Q: What does DFT (r2SCAN) give for La4Pt2Ag5 (P2/m, no. 10)?
A: The unit cell volume is 276.2 Å³ and the number of atoms in the cell is 11.

Task: estimate the DFT (PBEsol) result for Ba2Sr2Mg4SiGe3 (I4mm).
Answer: unit cell volume 639.9 Å³ and number of formula units Z 2